Sn$_{3}$Mg$_{6}$Sr$_{2}$ (space group P$\bar{6}$2m) was studied in r2SCAN, where its states at the Fermi level per eV per atom of its element (Sr 4d) equals 0.47, its states at the Fermi level per eV per atom of its element (Sn 5s) equals 0.011 and its states at the Fermi level per eV per atom of its element (Sn 5p) equals 0.29.